Computed values

ZrTi2NiIr2Al3 (Amm2) by r2SCAN -> reflectivity for light of wavelength 450 nm 52 %, reflectivity for light of wavelength 550 nm 53 %, reflectivity for light of wavelength 633 nm 56 %, reflectivity for light of wavelength 650 nm 57 %
AgNiSr2P2 (P-6m2, hexagonal) by r2SCAN -> reflectivity for light of wavelength 450 nm 33 %, reflectivity for light of wavelength 550 nm 35 %, reflectivity for light of wavelength 633 nm 30 %, reflectivity for light of wavelength 650 nm 27 %